Simulation summary

Formula & Space group & Method & Remark & Result \\
\hline
La5AlTe4 & No. 87 & r2SCAN+rVV10 & - & elastic constant (C11) 122 GPa; elastic constant (C12) 30.2 GPa; elastic constant (C13) 12.8 GPa; elastic constant (C33) 145 GPa; elastic constant (C44) 16.1 GPa; elastic constant (C66) 32.3 GPa \\
Cr(111) (Im-3m) on a Sb2Te2Se(0001) (R-3m) substrate & - & r2SCAN+rVV10 & this method failed a lab check: work of separation & work of separation 1.83 J/m² \\
Ca2Ag3GaSn4 & P-4m2 & r2SCAN & - & wavelength (dip in reflectance) 470 nm; reflectance (dip in reflectance) 55 % \\
Na2LiOCl & No. 123 & PET-MAD-S 1.6 (machine-learned potential) & - & lowest optical phonon at the zone centre (negative if imaginary) 123.8 cm⁻¹ \\
Ba3TlBr & No. 11 & r2SCAN+rVV10 & - & states at Fermi level with spin-orbit coupling 0.55 per eV per atom \\
P42/mnm GeO2(110) on P63/mmc MoS2(0001) & - & r2SCAN+rVV10 with HSE06 band edges & - & valence offset (film less substrate) -3.75 eV; conduction offset (film less substrate) -1.45 eV \\
Ba4CaTe5 & No. 166 & PET-OMat-S (machine-learned potential) & - & formation energy -1.8 eV/atom \\
C20H17N3O3 & No. 1 & r2SCAN+rVV10 & - & elastic constant (C11) 16.9 GPa; elastic constant (C12) 12.7 GPa; elastic constant (C13) 12.2 GPa; elastic constant (C22) 25.9 GPa; elastic constant (C23) 13.0 GPa; elastic constant (C33) 17.3 GPa \\
Hf2FePdCu2Al2 & P-4m2 & r2SCAN & - & field gradient Vzz (Pd) -1.01 ×10²¹ V/m²; field gradient's asymmetry (Pd) 0.00; quadrupole coupling size (Pd) 16.1 MHz; highest NQR line (Pd) 4.83 MHz; field gradient Vzz (Al) -0.42 ×10²¹ V/m²; field gradient's asymmetry (Al) 0.53 \\
LiNd2RhO6 & No. 14 & HSE06 & 4f levels left out & theoretical band gap 1.2 eV \\
2D heterostructure BiITe/WSi2N4 & - & r2SCAN+rVV10 & - & binding energy 14.66 meV/Å²; spacing 3.542 Å; interface dipole 0.127 eV \\
V2WO7 & No. 14 & r2SCAN+U+rVV10 & - & formation energy -2.3 eV/atom \\